According to HSE06, the La(Ba) defect in Ba3N8O6P6 in P-3 (1a site at (0, 0, 0)) has a transition level above valence band (+1/-1) of 3.52 eV, a transition level below conduction band (+1/-1) of 2.51 eV, a transition level above valence band (-1/-3) of 4.02 eV and a transition level below conduction band (-1/-3) of 2.00 eV.
At the r2SCAN level, AmBaF5 in C2/c shows an electron mass (at 2° from the normal to the bc plane) of 26 m_e.
According to r2SCAN, a (011)-oriented Ba2CaH6O16P4 surface in P21/c (H (out of BaHO2) termination above BaO2 (out of BaHO2) and HO) has a filled surface states above valence top of 0.12 eV, an empty surface states below conduction bottom of 0.50 eV and a tensile surface stress averaged over directions of 0.4 N/m.
At the r²SCAN+rVV10 level, AsIRa2 in R-3m shows a nearest neighbours (Ra–As) of 3.35 Å and a nearest neighbours (Ra–I) of 3.80 Å.
At the r2SCAN level, Hf3Si2 in contact with silicon(111), with interfacial Ag shows an interface energy of 1.07 J/m².
At the r2SCAN level, IrRh2 in P-3m1 shows a field gradient's asymmetry (Rh) of 0.00.
According to r2SCAN, BiO19Ta7 in P-6c2 (for T = 300 K) has a cubic forces at classical thermal displacements percent of harmonic of 12.
According to r²SCAN+rVV10, As3S6Sc in P21/m has an electron density of states mass of 1.0 m_e, an effective density of conduction states at 300 K of 2.6e+19 per cm³, a distance to the next conduction band of 0.05 eV, a hole mass of 1.3 m_e, a hole density of states mass of 1.9 m_e and an effective density of valence states at 300 K of 6.6e+19 per cm³.
At the r2SCAN level, YAg6Sn6 in Immm shows a states at the Fermi level per eV per atom of its element (Y 4d) of 0.58, a states at the Fermi level per eV per atom of its element (Ag 4d) of 0.049, a states at the Fermi level per eV per atom of its element (Sn 5s) of 0.074 and a states at the Fermi level per eV per atom of its element (Sn 5p) of 0.34.
At the r2SCAN level, aluminum selenate (Al2(SeO4)3) in R-3 shows a bulk modulus of 61 GPa.
At the PBEsol level, B2Ca2MgO6 in C2/m shows a lowest optical phonon at the zone centre (negative if imaginary) of 98.00 cm⁻¹, a mean electronic relative permittivity of 3.282 and a long-wavelength refractive index (mean over directions) of 1.812.
At the r2SCAN level, La3Ni2Si4 in C2/m shows an electrons per atom (filled shells, Si 3p) of 3.0 and a band centre from the Fermi level (filled shells, Si 3p) of -2.65 eV.